According to r2SCAN+rVV10, La6SbAs5 [C2/m, No. 12] has an average Bader charge of La of 1.66 e, an average Bader charge of Sb of -1.56 e and an average Bader charge of As of -1.68 e.
According to DFT (r2SCAN), YNi12 [I4/mmm] has an average Bader charge of Y of 1.77 e and an average Bader charge of Ni of -0.15 e.
According to DFT (r2SCAN), Cs2AcIO6 [R-3m, No. 166] has an average Bader charge of Cs of 0.87 e, an average Bader charge of Ac of 2.30 e, an average Bader charge of I of 3.61 e and an average Bader charge of O of -1.27 e.
At the DFT (r2SCAN) level, double perovskite La2ZnPtO6 shows an average Bader charge of La of 2.17 e, an average Bader charge of Zn of 1.39 e, an average Bader charge of Pt of 1.52 e and an average Bader charge of O of -1.21 e.
At the r2SCAN+rVV10 level, C16H26Cl2CoN2O2 [P-1, No. 2] shows an average Bader charge of N of -1.22 e, an average Bader charge of H of 0.14 e, an average Bader charge of Co of 1.32 e, an average Bader charge of C of 0.08 e, an average Bader charge of O of -1.18 e and an average Bader charge of Cl of -0.73 e.
At the DFT (r2SCAN) level, Gd2Co7B3 [P6/mmm, No. 191] shows an average Bader charge of Gd of 1.45 e, an average Bader charge of Co of -0.20 e and an average Bader charge of B of -0.50 e.
According to DFT (r2SCAN), Ti2Ta4Si3C3 [C2/c, No. 15] has an average Bader charge of Ti of 1.49 e, an average Bader charge of Ta of 1.47 e, an average Bader charge of Si of -0.98 e and an average Bader charge of C of -1.97 e.
At the DFT (r2SCAN) level, Sc3FePd12 [P4/mmm, No. 123] shows an average Bader charge of Sc of 1.66 e, an average Bader charge of Fe of 0.84 e and an average Bader charge of Pd of -0.49 e.
At the r2SCAN+U level, Ca3LaFe4O12 [Pm, No. 6] shows an average Bader charge of Ca of 1.62 e, an average Bader charge of La of 2.16 e, an average Bader charge of Fe of 1.95 e and an average Bader charge of O of -1.23 e.
According to r2SCAN+rVV10, ordered Y2Sn0.25Ge0.75Te [R-3m, No. 166] has an average Bader charge of Y of 1.72 e, an average Bader charge of Sn of -1.93 e, an average Bader charge of Ge of -2.09 e and an average Bader charge of Te of -1.40 e.
At the DFT (r2SCAN) level, CuAu7Ga2Sb2 [I4/mmm, No. 139] shows an average Bader charge of Cu of 0.40 e, an average Bader charge of Au of -0.41 e, an average Bader charge of Ga of 0.69 e and an average Bader charge of Sb of 0.54 e.
According to DFT (r2SCAN), La2TiCuAs2O2 [P-4m2] has an average Bader charge of La of 2.01 e, an average Bader charge of Ti of 1.39 e, an average Bader charge of Cu of -0.03 e, an average Bader charge of As of -1.34 e and an average Bader charge of O of -1.35 e.
At the DFT (r2SCAN) level, Sc3Cu2Ga7 [R-3m, No. 166] shows an average Bader charge of Sc of 1.42 e, an average Bader charge of Cu of -0.46 e and an average Bader charge of Ga of -0.48 e.
At the DFT (r2SCAN) level, Ba4CaTi5O15 [P4/mmm] shows an average Bader charge of Ba of 1.57 e, an average Bader charge of Ca of 1.65 e, an average Bader charge of Ti of 2.33 e and an average Bader charge of O of -1.30 e.
According to DFT (r2SCAN), La5Al4 [C2/m, No. 12] has an average Bader charge of La of 0.90 e and an average Bader charge of Al of -1.13 e.
According to DFT (r2SCAN), ScAg6Si2 [P4/mmm] has an average Bader charge of Sc of 1.61 e, an average Bader charge of Ag of -0.14 e and an average Bader charge of Si of -0.39 e.
According to DFT (r2SCAN), LaEuCoH6 [F-43m, No. 216] has an average Bader charge of La of 1.68 e, an average Bader charge of Eu of 1.37 e, an average Bader charge of Co of 0.32 e and an average Bader charge of H of -0.56 e.
According to DFT (r2SCAN), Ti3ZnAl2 [Cmmm, No. 65] has an average Bader charge of Ti of 0.87 e, an average Bader charge of Zn of -1.25 e and an average Bader charge of Al of -0.68 e.
At the DFT (r2SCAN) level, HfGe(BO3)2 [R-3, No. 148] shows an average Bader charge of Hf of 2.80 e, an average Bader charge of Ge of 1.43 e, an average Bader charge of B of 2.42 e and an average Bader charge of O of -1.51 e.
At the DFT (r2SCAN) level, Y2Mn3Ge5 [Ibam, No. 72] shows an average Bader charge of Y of 1.68 e, an average Bader charge of Mn of 0.27 e and an average Bader charge of Ge of -0.83 e.
According to r2SCAN+rVV10, KAgPaSe4 [P21/m] has an average Bader charge of K of 0.82 e, an average Bader charge of Ag of 0.19 e, an average Bader charge of Pa of 2.13 e and an average Bader charge of Se of -0.79 e.
According to DFT (r2SCAN), Ca2Pt4AlSi3 [P-4m2, No. 115] has an average Bader charge of Ca of 1.43 e, an average Bader charge of Pt of -1.83 e, an average Bader charge of Al of 1.98 e and an average Bader charge of Si of 0.82 e.
At the DFT (r2SCAN) level, hexagonal Laves phase HoOs2 shows an average Bader charge of Ho of 1.58 e and an average Bader charge of Os of -0.79 e.
At the DFT (r2SCAN) level, TiRhPdCu [F-43m, No. 216] shows an average Bader charge of Ti of 1.55 e, an average Bader charge of Rh of -0.82 e, an average Bader charge of Pd of -0.74 e and an average Bader charge of Cu of 0.01 e.